Formula  Space group  Theory  Highest phonon frequency [cm-1]  Highest longitudinal phonon frequency at gamma [cm-1]  Mean phonon frequency [cm-1]  Debye temperature of the mean phonon frequency [K]  Widest phonon gap [cm-1]  Zero point energy [meV/atom]
ZnGa2Se4  P-42m  r²SCAN  293  292  159  305  0  29.6
CsCd4As3  P4/mmm  r2SCAN+rVV10  192  191  102  195  0  18.9